r2SCAN gives monoclinic Ga4 La1 O12 Pr3 in Pm (remark: 4f moments left out) a net moment of 0.00 μB per formula unit. PBEsol gives rhombohedral Ag17 As1 Pt9 in R3m a total spin moment per formula unit of 0.00 μB. r2SCAN+rVV10 gives monoclinic Co2 Ru1 Se12 Ta4 in C2/m a net magnetic moment per formula unit of 1.3 μB. r2SCAN+rVV10 predicts that Cs2SnGeTe4 in C2 has a magnetic moment of 0.00 μB per formula unit. r2SCAN gives triclinic Co1 Ge2 O8 Rb6 in P-1 (remark: another spin order may be lower) a total spin moment of 3.01 μB per formula unit. r2SCAN predicts that tetragonal Ba1 Ge1 Os2 Sc4 Sn1 in P4/nmm has a total spin moment of 0.00 μB/formula unit. r2SCAN gives orthorhombic Ba2 La2 O5 in Pbam a magnetic moment per formula unit of 0.00 μB. PBEsol+U gives cubic Gd1 Ir3 in Pm-3m (remark: other calculations of this phase find no net moment) a total magnetic moment of 6.96 μB per formula unit. r2SCAN gives CuNbW2Te6 in Cmc21 a total magnetic moment of 0.00 μB per formula unit. r2SCAN gives tetragonal Mg4 O5 Zn1 in I4/m a magnetic moment of 0.00 μB/formula unit. PBEsol predicts that CaAl2O4 in P21/m has a magnetic moment of 0.00 μB/formula unit. r2SCAN predicts that orthorhombic Ga1 Ir4 V1 W2 in Pmm2 has a total spin moment per formula unit of 0.00 μB.